When orthorhombic AlCo₄Nb in Pmma, No. 51 (2/2 superlattice) is calculated with DFT (PBEsol), the mean distance from Nb to its 16 nearest neighbours is 2.767 Å.